Computed values

Co3Ga2Mn3 (Pmmm) by r²SCAN => logarithmic derivative of the magnetic moment with respect to volume 0.96, inverse volume compressibility 103 GPa
IrLa4Si3 (Pmm2) by r²SCAN => logarithmic derivative of the magnetic moment with respect to volume 2.75, inverse volume compressibility 68.4 GPa
CaLaSb (I4/mmm) by r²SCAN+rVV10 => logarithmic derivative of the magnetic moment with respect to volume 0.00, inverse volume compressibility 50.8 GPa
Ca2NiVO6 (P21/m) by r²SCAN+U => logarithmic derivative of the magnetic moment with respect to volume 1.80, inverse volume compressibility 168 GPa
CoMn3Si (P2_13) by r²SCAN => logarithmic derivative of the magnetic moment with respect to volume 0.92, inverse volume compressibility 131 GPa
MoMn2GeN (P4/mbm) by r²SCAN => logarithmic derivative of the magnetic moment with respect to volume 1.30, inverse volume compressibility 143 GPa
AlCoCu2Sc4 (R-3m) by r²SCAN => logarithmic derivative of the magnetic moment with respect to volume 2.83, inverse volume compressibility 88.4 GPa
LaMnSi2 (Cmcm) by r²SCAN => logarithmic derivative of the magnetic moment with respect to volume 0.78, inverse volume compressibility 84.7 GPa
Eu3Ga2 (C2/c) by r²SCAN => logarithmic derivative of the magnetic moment with respect to volume 0.06, inverse volume compressibility 33.4 GPa
GaSr2 (C2/m) by r²SCAN+rVV10 => logarithmic derivative of the magnetic moment with respect to volume -0.91, inverse volume compressibility 19.8 GPa
Sb3Tb5 (P6_3/mcm) by r²SCAN+rVV10 (remark: 4f moments left out) => logarithmic derivative of the magnetic moment with respect to volume 0.62, inverse volume compressibility 73.7 GPa
Hf2V3Mn (R-3m) by r²SCAN => logarithmic derivative of the magnetic moment with respect to volume 2.82
Ba6O2Sn (C2/m) by r²SCAN+rVV10 => logarithmic derivative of the magnetic moment with respect to volume 0.03, inverse volume compressibility 9.5 GPa
BaGdO3 (Imma) by r²SCAN => logarithmic derivative of the magnetic moment with respect to volume 0.24, inverse volume compressibility 103 GPa
CCo2Ta4 (Fd-3m) by r²SCAN => logarithmic derivative of the magnetic moment with respect to volume 1.85, inverse volume compressibility 246 GPa
Mn2CoIn (Imm2) by r²SCAN => logarithmic derivative of the magnetic moment with respect to volume 0.54, inverse volume compressibility 98.9 GPa